Simulation summary

Compound & Space group & Theory & Result \\
\hline
rocksalt cadmium(II) oxide & - & rev-vdW-DF2 & volume of the unit cell 106.7 Å³; number of atoms in the cell 8; volume per atom 13.34 Å³ \\
orthorhombic Hf$_2$CoNi$_2$Si$_4$ & Imm2, No. 44 & SCAN & unit cell volume (18 atoms) 270.8 Å³ \\
tetragonal Y$_2$CuGa$_2$ & P4/mbm, No. 127 & r²SCAN & unit cell volume 208.9 Å³; number of formula units Z 2 \\
tetragonal CaPt$_3$Si & I4mm, No. 107 & PET-OMat-S (machine-learned potential) & unit cell volume (Z = 2) 181.4 Å³ \\
orthorhombic ordered Hf$_{0.5}$Zr$_{0.5}$Ag$_2$ & Immm, No. 71 & MACE-MPA-0 (machine-learned potential) & unit-cell volume (12 atoms) 229.9 Å³ \\
orthorhombic VMoNi$_8$ & Pmmm, No. 47 & PBEsol & unit cell volume (10 atoms) 110.4 Å³ \\
tetragonal lanthanum vanadate & I4$_1$/a, No. 88 & r²SCAN & conventional cell volume 323.0 Å³; number of atoms in the cell 24 \\
monoclinic Sr$_2$Ni$_3$Al$_9$ & C2/c, No. 15 & r²SCAN & volume of the unit cell 938.6 Å³; number of formula units Z 4; volume per atom 16.76 Å³ \\
tetragonal Ag$_2$ZnSiTe$_4$ & I$\bar{4}$2m, No. 121 & r2SCAN+rVV10 & cell volume V 470.7 Å³; number of atoms in the cell 16 \\
tetragonal Ba$_4$SbTe$_2$I & I4/mmm, No. 139 & mBEEF & unit cell volume 728.0 Å³; number of atoms in the cell 16 \\
orthorhombic GaAl$_2$P$_3$ & Imm2, No. 44 & r²SCAN & cell volume 244.9 Å³; number of formula units Z 2 \\
cubic PbGe & F$\bar{4}$3m, No. 216 & revTPSS & cell volume V 258.8 Å³; number of atoms in the cell 8; volume per atom 32.35 Å³ \\
tetragonal SnTe$_3$ & P4/mmm, No. 123 & SCAN & unit cell volume 126.3 Å³; number of atoms in the cell 4 \\
monoclinic CdAl$_2$SnN$_4$ & Pc, No. 7 & r²SCAN & cell volume (16 atoms) 203.0 Å³; volume per atom 12.69 Å³ \\
orthorhombic Y$_3$AlSb$_4$ & Cmmm, No. 65 & r2SCAN+rVV10 & unit cell volume (Z = 2) 453.1 Å³ \\
antifluorite magnesium stannide & - & r2SCANh & unit cell volume 307.1 Å³; number of atoms in the cell 12 \\
Cu3Ag2Al4 & Imm2 & EAM (force field) & unit-cell volume (Z = 2) 276.1 Å³ \\
rhombohedral trinickel disulfide & - & r²SCAN & unit cell volume (hexagonal axes, 15 atoms) 197.0 Å³ \\
trigonal Ba$_4$Nb$_2$O$_9$ & P321, No. 150 & HSE06 & unit cell volume 774.5 Å³; number of formula units Z 3 \\
cubic NbPtCu$_4$ & F$\bar{4}$3m, No. 216 & PET-MAD-S 1.6 (machine-learned potential) & unit cell volume (Z = 4) 308.1 Å³ \\
trigonal SrSnWO$_6$ & P312, No. 149 & r²SCAN & unit cell volume 130.5 Å³; number of atoms in the cell 9 \\
monoclinic SnGe$_2$ & C2/m, No. 12 & r²SCAN & unit cell volume (12 atoms) 320.3 Å³ \\
tetragonal ZrCu & P4/nmm, No. 129 & MACE-MPA-0 (machine-learned potential) & unit cell volume 70.24 Å³; number of atoms in the cell 4 \\
CaCu4Tl & F-43m & vdW-DF-C09 & unit cell volume (24 atoms) 371.7 Å³; volume per atom 15.49 Å³ \\
tetragonal lithium indium oxide & P4/mmm, No. 123 & PBEsol & cell volume V 41.65 Å³; number of atoms in the cell 4 \\
tetragonal LaRu$_2$Si$_2$ & I4/mmm, No. 139 & PET-MAD-S 1.6 (machine-learned potential) & cell volume V (Z = 2) 179.7 Å³ \\
cubic CuAgB$_2$C$_8$N$_8$ & F$\bar{4}$3m, No. 216 & SCAN+rVV10 & volume of the conventional unit cell (Z = 4) 1349 Å³ \\
monoclinic AlIn$_2$BN$_4$ & Cm, No. 8 & PBE & volume of the unit cell (Z = 2) 188.0 Å³ \\
YNiPdGe2 & I-4m2 & r²SCAN & cell volume V (Z = 2) 171.3 Å³ \\
rhombohedral KTbS$_2$ & R$\bar{3}$m, No. 166 & rev-vdW-DF2 & unit cell volume (hexagonal axes) 307.4 Å³; number of formula units Z 3 \\
monoclinic K$_2$Co$_3$ScF$_{12}$ & C2/m, No. 12 & r2SCAN+U & cell volume V (Z = 2) 576.7 Å³ \\
orthorhombic Au$_2$BiP$_2$ & Cmcm, No. 63 & r²SCAN & volume of the conventional unit cell (Z = 4) 422.8 Å³ \\